Calculated properties

Within SCAN, Nb3WC2N2 [P3m1] is found to have a computed VBM–CBM gap of 0.0 eV.

PbGeTe2 [R-3m, #166] was studied in HSE06, where its computed VBM–CBM gap equals 0.9 eV.